Simulation summary

formula, space group, case, functional, result
Ge2Se3, R-3m, at 300 K, r2SCAN+rVV10, v_median of heat carriers along the axis of largest κ 1.7 km s⁻¹; median lifetime of heat-carrying phonons along the direction of highest thermal conductivity 4.2 ps
KCu2VS4, Ama2, at 300 K, r²SCAN, median group velocity of heat-carrying phonons along the direction of lowest thermal conductivity 1.3 km s⁻¹; median lifetime of heat-carrying phonons along the direction of lowest thermal conductivity 11 ps
2H-CsNiF3, -, 300 K, r2SCAN+U, v_median of heat carriers along the axis of largest κ 4.7 km s⁻¹; median lifetime of heat-carrying phonons along the direction of highest thermal conductivity 3.4 ps
MgB2C2, Pnnm, 300 K, r²SCAN, median group velocity of heat-carrying phonons along the direction of lowest thermal conductivity 4.3 km s⁻¹; median lifetime of heat-carrying phonons along the direction of lowest thermal conductivity 6.9 ps
post-perovskite CaRuO3, -, 600 K, r²SCAN, median group velocity of heat-carrying phonons along the direction of lowest thermal conductivity 2.7 km s⁻¹; median lifetime of heat-carrying phonons along the direction of lowest thermal conductivity 5.7 ps
La4O4S3, Amm2, at 600 K, r²SCAN, median group velocity of heat-carrying phonons along the direction of lowest thermal conductivity 1.9 km s⁻¹; median lifetime of heat-carrying phonons along the direction of lowest thermal conductivity 17 ps
GeP2, Pbam, 600 K, r2SCAN+rVV10, v_median of heat carriers along the axis of largest κ 2.5 km s⁻¹; median lifetime of heat-carrying phonons along the direction of highest thermal conductivity 13 ps
CdAl4P4Se, R3m, 600 K, r²SCAN, median group velocity of heat-carrying phonons along the direction of lowest thermal conductivity 2.4 km s⁻¹; median lifetime of heat-carrying phonons along the direction of lowest thermal conductivity 25 ps
Sr2ZnCoO2Se2, P3m1, at 600 K, r²SCAN, v_median of heat carriers along the axis of largest κ 1.6 km s⁻¹; median lifetime of heat-carrying phonons along the direction of highest thermal conductivity 4.0 ps
ZnSiP, C2/m, 300 K, r²SCAN, v_median of heat carriers along the axis of largest κ 2.8 km s⁻¹; median lifetime of heat-carrying phonons along the direction of highest thermal conductivity 8.0 ps
IrS4 (iridium sulfide), P2_1/c, 300 K, r2SCAN+rVV10, median group velocity of heat-carrying phonons along the direction of lowest thermal conductivity 1.3 km s⁻¹; median lifetime of heat-carrying phonons along the direction of lowest thermal conductivity 85 ps
HoBi2O4I, P4/mmm, 600 K, r²SCAN, median group velocity of heat-carrying phonons along the direction of lowest thermal conductivity 1.5 km s⁻¹; median lifetime of heat-carrying phonons along the direction of lowest thermal conductivity 21 ps
PdAu2F8 (palladium gold fluoride), P2_1/c, 300 K, r²SCAN, median group velocity of heat-carrying phonons along the direction of lowest thermal conductivity 0.81 km s⁻¹; median lifetime of heat-carrying phonons along the direction of lowest thermal conductivity 11 ps
SnO (tin oxide), Pmn2_1, 600 K, r2SCAN+rVV10, median group velocity of heat-carrying phonons along the direction of lowest thermal conductivity 1.1 km s⁻¹; median lifetime of heat-carrying phonons along the direction of lowest thermal conductivity 40 ps
CaLuO(BO3), Pnma, 300 K, r²SCAN, median group velocity of heat-carrying phonons along the direction of lowest thermal conductivity 2.1 km s⁻¹; median lifetime of heat-carrying phonons along the direction of lowest thermal conductivity 7.3 ps
Cs2AgVS4 (cesium silver vanadium sulfide), Fddd, 300 K, r2SCAN+rVV10, median group velocity of heat-carrying phonons along the direction of lowest thermal conductivity 0.97 km s⁻¹; median lifetime of heat-carrying phonons along the direction of lowest thermal conductivity 9.2 ps
BaFe2(PO4)2, P1, at 300 K, r2SCAN+U, median group velocity of heat-carrying phonons along the direction of lowest thermal conductivity 1.7 km s⁻¹; median lifetime of heat-carrying phonons along the direction of lowest thermal conductivity 7.7 ps
Ca2GaGeN, P2_1/m, 300 K, r²SCAN, v_median of heat carriers along the axis of largest κ 2.2 km s⁻¹; median lifetime of heat-carrying phonons along the direction of highest thermal conductivity 8.3 ps
SrAu2P4 (strontium gold phosphide), Fddd, 300 K, r²SCAN, median group velocity of heat-carrying phonons along the direction of lowest thermal conductivity 1.3 km s⁻¹; median lifetime of heat-carrying phonons along the direction of lowest thermal conductivity 22 ps
Ca2Ag3TaO6 (calcium silver tantalum oxide), C2/m, 600 K, r²SCAN, median group velocity of heat-carrying phonons along the direction of lowest thermal conductivity 1.7 km s⁻¹; median lifetime of heat-carrying phonons along the direction of lowest thermal conductivity 2.5 ps
Ba2MgP2 (barium magnesium phosphide), Cmc2_1, 600 K, r2SCAN+rVV10, median group velocity of heat-carrying phonons along the direction of lowest thermal conductivity 1.8 km s⁻¹; median lifetime of heat-carrying phonons along the direction of lowest thermal conductivity 9.8 ps
Cs2RbV3F12 (cesium rubidium vanadium fluoride), P-1, 300 K, r2SCAN+U, median group velocity of heat-carrying phonons along the direction of lowest thermal conductivity 1.3 km s⁻¹; median lifetime of heat-carrying phonons along the direction of lowest thermal conductivity 2.3 ps
MnPd2O6 (manganese palladium oxide), P-31m, 300 K, r2SCAN+rVV10, median group velocity of heat-carrying phonons along the direction of lowest thermal conductivity 1.4 km s⁻¹; median lifetime of heat-carrying phonons along the direction of lowest thermal conductivity 45 ps
Rb2PtSe2, Immm, at 300 K, r2SCAN+rVV10, median group velocity of heat-carrying phonons along the direction of lowest thermal conductivity 1.1 km s⁻¹; median lifetime of heat-carrying phonons along the direction of lowest thermal conductivity 13 ps
Ba3Sc2O5Se, P4/mmm, 300 K, r²SCAN, v_median of heat carriers along the axis of largest κ 2.1 km s⁻¹; median lifetime of heat-carrying phonons along the direction of highest thermal conductivity 5.0 ps
orthorhombic AgF2, -, 300 K, r²SCAN, median group velocity of heat-carrying phonons along the direction of lowest thermal conductivity 1.2 km s⁻¹; median lifetime of heat-carrying phonons along the direction of lowest thermal conductivity 5.0 ps
SrSnS3 (strontium tin sulfide), Cmcm, 300 K, r²SCAN, median group velocity of heat-carrying phonons along the direction of lowest thermal conductivity 1.9 km s⁻¹; median lifetime of heat-carrying phonons along the direction of lowest thermal conductivity 18 ps
Sr2AlO3F, P4/nmm, at 600 K, r²SCAN, v_median of heat carriers along the axis of largest κ 2.8 km s⁻¹; median lifetime of heat-carrying phonons along the direction of highest thermal conductivity 1.5 ps
Ca3ScRhO6 (calcium scandium rhodium oxide), R-3c, 300 K, r²SCAN, median group velocity of heat-carrying phonons along the direction of lowest thermal conductivity 2.5 km s⁻¹; median lifetime of heat-carrying phonons along the direction of lowest thermal conductivity 3.4 ps
Ac2SiI2, R-3m, 600 K, r2SCAN+rVV10, v_median of heat carriers along the axis of largest κ 1.2 km s⁻¹; median lifetime of heat-carrying phonons along the direction of highest thermal conductivity 11 ps
Ba5In4Te4S7, Imm2, 600 K, r2SCAN+rVV10, median group velocity of heat-carrying phonons along the direction of lowest thermal conductivity 1.3 km s⁻¹; median lifetime of heat-carrying phonons along the direction of lowest thermal conductivity 8.6 ps
PbFCl-type TbOCl, -, 300 K, r²SCAN, v_median of heat carriers along the axis of largest κ 2.2 km s⁻¹; median lifetime of heat-carrying phonons along the direction of highest thermal conductivity 4.6 ps